Computed values

Task: estimate the r2SCAN result for BiSc₃ (I4/mmm, tetragonal).
Answer: average volume of scandium atoms by Bader partitioning 18.6 Å^3 and average volume of bismuth atoms by Bader partitioning 40.0 Å^3

Q: What does r2SCAN+U give for Br₂Cl₄Cs₂U (I4/mmm, tetragonal)?
A: The average volume of cesium atoms by Bader partitioning is 40.3 Å^3, the average volume of uranium atoms by Bader partitioning is 19.0 Å^3, the average volume of bromine atoms by Bader partitioning is 41.1 Å^3 and the average volume of chlorine atoms by Bader partitioning is 35.5 Å^3.

Q: What does r2SCAN give for P₂Ru₃Sc₃Si (P6̄2m, hexagonal)?
A: The average volume of scandium atoms by Bader partitioning is 9.8 Å^3, the average volume of ruthenium atoms by Bader partitioning is 18.6 Å^3, the average volume of silicon atoms by Bader partitioning is 11.8 Å^3 and the average volume of phosphorus atoms by Bader partitioning is 19.3 Å^3.

Task: estimate the r2SCAN+rVV10 result for CeNaSSe (R3m, rhombohedral).
Answer: average volume of sodium atoms by Bader partitioning 9.7 Å^3, average volume of cerium atoms by Bader partitioning 20.7 Å^3, average volume of selenium atoms by Bader partitioning 38.4 Å^3 and average volume of sulfur atoms by Bader partitioning 34.8 Å^3

Q: What does r2SCAN+rVV10 give for Ga₃I₈K (C2/m, monoclinic)?
A: The average volume of potassium atoms by Bader partitioning is 24.6 Å^3, the average volume of gallium atoms by Bader partitioning is 18.7 Å^3 and the average volume of iodine atoms by Bader partitioning is 51.4 Å^3.

Task: estimate the r2SCAN result for NiRhVZn (P4mm, tetragonal).
Answer: average volume of vanadium atoms by Bader partitioning 9.6 Å^3, average volume of nickel atoms by Bader partitioning 13.2 Å^3, average volume of rhodium atoms by Bader partitioning 16.8 Å^3 and average volume of zinc atoms by Bader partitioning 11.4 Å^3

Task: estimate the r2SCAN+rVV10 result for AuBiCl₆Rb₂ (P1, triclinic).
Answer: average volume of rubidium atoms by Bader partitioning 29.4 Å^3, average volume of bismuth atoms by Bader partitioning 20.6 Å^3, average volume of gold atoms by Bader partitioning 29.2 Å^3 and average volume of chlorine atoms by Bader partitioning 33.6 Å^3

Task: estimate the r2SCAN result for Ga₆RhRu₅ (Immm, orthorhombic).
Answer: average volume of ruthenium atoms by Bader partitioning 16.2 Å^3, average volume of rhodium atoms by Bader partitioning 16.2 Å^3 and average volume of gallium atoms by Bader partitioning 10.8 Å^3

Q: What does r2SCAN+rVV10 give for C₈H₁₆FeN₄Na₂O₄S₂ (P2₁/c, monoclinic)?
A: The average volume of sodium atoms by Bader partitioning is 8.9 Å^3, the average volume of iron atoms by Bader partitioning is 8.3 Å^3, the average volume of carbon atoms by Bader partitioning is 10.0 Å^3, the average volume of oxygen atoms by Bader partitioning is 19.3 Å^3, the average volume of nitrogen atoms by Bader partitioning is 21.0 Å^3 and the average volume of hydrogen atoms by Bader partitioning is 5.0 Å^3.

Task: estimate the r2SCAN result for Ga₃Ge₂PtY₃ (P6̄2m, hexagonal).
Answer: average volume of yttrium atoms by Bader partitioning 15.8 Å^3, average volume of platinum atoms by Bader partitioning 25.0 Å^3, average volume of gallium atoms by Bader partitioning 17.9 Å^3 and average volume of germanium atoms by Bader partitioning 26.3 Å^3

Q: What does r2SCAN give for NdSe₂ (P4/nmm, tetragonal)?
A: The average volume of neodymium atoms by Bader partitioning is 18.9 Å^3 and the average volume of selenium atoms by Bader partitioning is 27.7 Å^3.

Q: What does r2SCAN give for Na4CdTeO6 (C2)?
A: The average volume of sodium atoms by Bader partitioning is 8.1 Å^3, the average volume of cadmium atoms by Bader partitioning is 14.9 Å^3, the average volume of tellurium atoms by Bader partitioning is 8.8 Å^3 and the average volume of oxygen atoms by Bader partitioning is 15.3 Å^3.

Q: What does r2SCAN give for InZn₂ (Fd3̄m, cubic)?
A: The average volume of zinc atoms by Bader partitioning is 16.0 Å^3 and the average volume of indium atoms by Bader partitioning is 22.2 Å^3.

Task: estimate the r2SCAN result for MgSe₈Zn₇ (F4̄3m, cubic).
Answer: average volume of magnesium atoms by Bader partitioning 6.5 Å^3, average volume of zinc atoms by Bader partitioning 14.8 Å^3 and average volume of selenium atoms by Bader partitioning 32.6 Å^3

Task: estimate the r2SCAN result for Al₂Ca₅Ga (I4/mcm, tetragonal).
Answer: average volume of calcium atoms by Bader partitioning 18.0 Å^3, average volume of gallium atoms by Bader partitioning 63.3 Å^3 and average volume of aluminum atoms by Bader partitioning 45.3 Å^3

Task: estimate the r2SCAN result for AlInMg₅ (P4/mmm, tetragonal).
Answer: average volume of magnesium atoms by Bader partitioning 12.4 Å^3, average volume of indium atoms by Bader partitioning 48.4 Å^3 and average volume of aluminum atoms by Bader partitioning 51.7 Å^3